Simulation summary

When HfPd3Au2 (Cmmm) is calculated with HSE12 (remark: without LO-TO splitting), the highest zone-center phonon frequency is 174 cm-1.
We ran DFT (r2SCAN) on Y2Ag2US6 (C2/m) and found that its net magnetic moment is 0.2 μB/atom.
We ran DFT (r2SCAN) on Au13Zn3 (P4mm) and found that its colour CIELAB (L*) is 87, its colour CIELAB (a*) is 11, its colour CIELAB (b*) is 21 and its colour CIELAB (C*) is 23.
When Rb2NaAu7 (Cmmm) is calculated with DFT (r2SCAN), the volume is 27 Å³/atom.
When Ba3Sr3As4P2 (P-62m) is calculated with r2SCAN+SOC (remark: The undoped crystal's own electrons and holes change the coefficient by 10 μV/K or more up to 10¹⁸ per cm³ at 600 K and up to 10¹⁹ at 900 K, and the second set's often at heavier doping and lower temperature too. Those values, of which some even have their sign reversed, hang on the gap, and on giving electrons and holes the same relaxation time. r2SCAN usually makes a gap too narrow. HSE06 gives these bands a gap of 0.87 eV), the undoped Seebeck coefficient with scattering by density of states (300 K) is -605 μV/K, the undoped Seebeck coefficient with scattering by density of states (600 K) is -370 μV/K and the undoped Seebeck coefficient with scattering by density of states (900 K) is -293 μV/K.
When orthorhombic gadolinium manganite is calculated with r2SCAN+U (remark: without scattering by spins), the lattice thermal conductivity along a at 300 K by the Boltzmann equation in r2SCAN+U is 4.95 W/(m K), the lattice thermal conductivity along b at 300 K by the Boltzmann equation in r2SCAN+U is 6.77 W/(m K), the lattice thermal conductivity along c at 300 K by the Boltzmann equation in r2SCAN+U is 5.63 W/(m K), the lattice thermal conductivity in its best direction at 300 K by the Boltzmann equation in r2SCAN+U is 6.77 W/(m K) and the mean lattice thermal conductivity with one isotope of each element at 300 K by the Boltzmann equation in r2SCAN+U is 5.84 W/(m K).
When Cr3Sb(PO4)4 (Pm) is calculated with r2SCAN+U, the gap slope with pressure is -12.2 meV/GPa, the calculated gap slope with log volume is 0.76 eV, the calculated least direct gap slope with log volume is -0.21 eV, the log moment slope with log volume is 0.01 and the hydrostatic bulk modulus is 62.1 GPa.
When Y6TeO12 (R-3) is calculated with DFT (r2SCAN), the distance to the next valence band is 0.00 eV.
We ran r2SCAN shifted to the HSE06 gap on K2Li2HfSe4 (C2/m) and found that its calculated onset above band gap is 0.07 eV, its onset of direct absorption at 10 per μm is 3.27 eV, its direct absorption at 589 nm is 3.0 per μm and its efficiency of an ideal solar cell 0.5 μm thick by direct absorption is 22.8 %.
When Zr2Nb3Ru (P6_3/mmc) is calculated with DFT (r2SCAN), the mean Bader charge (Zr) is 1.24 e, the mean Bader charge (Nb) is -0.17 e and the mean Bader charge (Ru) is -1.96 e.
We ran DFT (r2SCAN) on TaRuRhPt (Pmmm) and found that its states at the Fermi level per eV per atom of its element (Ta 5d) is 0.16, its states at the Fermi level per eV per atom of its element (Ru 4d) is 0.67, its states at the Fermi level per eV per atom of its element (Rh 4d) is 0.47 and its states at the Fermi level per eV per atom of its element (Pt 5d) is 0.26.
We ran DFT (r2SCAN) on potassium metatitanate (Cmcm) (temp. 300 K) and found that its lattice thermal conductivity (a) is 1.2 W/(m K), its lattice thermal conductivity (b) is 1.5 W/(m K) and its lattice thermal conductivity (c) is 4.6 W/(m K).
We ran r2SCAN+rVV10 on digallium tetraiodide (R3c) and found that its mean Bader charge (Ga) is 0.81 e and its mean Bader charge (I) is -0.41 e.
When a Mg atom occupying an In lattice site (Mg_{In}) in Sr3InRhO6 (R-3c) is calculated with r2SCAN with HSE06 band edges (remark: further charges may be stable), the transition level above valence band (0/-1) is 0.96 eV and the transition level below conduction band (0/-1) is 2.36 eV.
When a film of Hf0.3Sn0.7O2 on GaN is calculated with r2SCAN with hybrid band edges (remark: a learned potential made the glass), the hole barrier is 1.206 eV.
When CaLa2RuO6 (P2_1/c) is calculated with DFT (r2SCAN), the elastic constant (C46) is -3.5 GPa.
We ran HSE03 on LiLa2FeO6 (R-3) (remark: not the ground state) and found that its calculated widest gap near the Fermi level is 2.409 eV, its calculated gap between filled and empty levels is 2.409 eV and its largest spin moment on one atom is 2.711 μB.
We ran DFT (r2SCAN) on Hf4AlC2P (P-6m2) and found that its unscreened plasma energy of free electrons is 3.95 eV, its least unscreened plasma energy over polarisations is 1.61 eV, its lowest plasmon is 19.52 eV, its sunlight absorbed by an opaque piece is 51 %, its daylight through a 10 nm film is 30 % and its width of hyperbolic range is 0.00 eV.
When ErHO (F-43m) is calculated with hybrid DFT (HSE06) (remark: 4f levels left out), the calculated least direct gap is 5.57 eV.
When Y2UPuO8 (Pmmm) is calculated with r2SCAN+U, the field gradient Vzz (Y) is 2.53 ×10²¹ V/m² and the field gradient's asymmetry (Y) is 0.24.
We ran rVV10 on Hf2Nb2Se3STe4 (P1) and found that its volume is 27 Å³/atom.
When CrSi on 3C-SiC(001) is calculated with r2SCAN with HSE06 band edges (remark: this method failed its lab check), the electron barrier is 0.29 eV and the hole barrier is 1.94 eV.
When a hexagonal Ti2AlC(0001) contact to rhombohedral RbSmO2(0001) is calculated with r2SCAN+rVV10 with HSE06 band edges (remark: this method failed a lab check: a barrier's change between two metals on one substrate; 4f levels left out), the electron barrier is 4.20 eV and the hole barrier is 0.685 eV.
When Ti3NbC2As2 (P3m1) is calculated with DFT (r2SCAN), the absorption of a small sphere in water (400 to 700 nm) is 13 μm²/μm³ and the absorption of a small sphere in water (700 to 1350 nm) is 5.4 μm²/μm³.
When Ba4Se3S (Cmmm) is calculated with r2SCAN+rVV10, the electron density of states mass is 1.0 m_e, the effective density of conduction states at 300 K is 2.5e+19 per cm³, the distance to the next conduction band is 0.00 eV, the hole mass is 0.85 m_e, the hole density of states mass is 2.0 m_e and the effective density of valence states at 300 K is 7.1e+19 per cm³.
When the (111) surface of LuMgZn2 (Fm-3m) is calculated with DFT (r2SCAN), the work function is 3.9 eV.
When Zr6WPd (I4/mmm) is calculated with DFT-PBEsol, the density of states within about 0.2 eV of the Fermi level is 1.155 states/eV per atom, the shear modulus (Hill average) is 43.56 GPa, the Young's modulus (Hill average) is 116.5 GPa, the elastic constant C11 is 179.4 GPa, the elastic constant C12 is 95.95 GPa and the elastic constant C13 is 95.59 GPa.
We ran DFT (r2SCAN) on Ta4Sn (C2/m) and found that its field gradient Vzz (Sn) is 15.4 ×10²¹ V/m² and its field gradient's asymmetry (Sn) is 0.18.
We ran DFT (r2SCAN) on RbEu3F10 (Fm-3m) (temp. 300 K) and found that its frequency below which heat is carried in 100 nm grains (50%) is 47 cm-1 and its frequency below which heat is carried in 100 nm grains (90%) is 179 cm-1.
When BaRhPdAl5 (Imm2) is calculated with DFT (r2SCAN), the interband ε2 (3 eV) is 8.7 and the interband ε2 (5 eV) is 6.1.
When VSe4 (C2/c) is calculated with r2SCAN+rVV10, the rms displacement along one axis at 0 K (V) is 0.043 Å and the rms displacement along one axis at 0 K (Se) is 0.047 Å.
When holes in the valence band of LaAsP4 (P2_1/m) is calculated with r2SCAN+SOC (remark: The undoped crystal's own electrons and holes change the coefficient by 10 μV/K or more up to 10¹⁸ per cm³ at 300 K, up to 10¹⁹ at 600 K and up to 10²⁰ at 900 K, and the second set's often at heavier doping and lower temperature too. Those values, of which some even have their sign reversed, hang on the gap, and on giving electrons and holes the same relaxation time. r2SCAN usually makes a gap too narrow. HSE06 gives these bands a gap of 0.63 eV), the Seebeck coefficient at 900 K (doping 1e+18 per cm³) is -85 μV/K, the Seebeck coefficient at 900 K (doping 1e+19 per cm³) is -40 μV/K, the Seebeck coefficient at 900 K (doping 1e+20 per cm³) is 231 μV/K and the Seebeck coefficient at 900 K (doping 1e+21 per cm³) is 136 μV/K.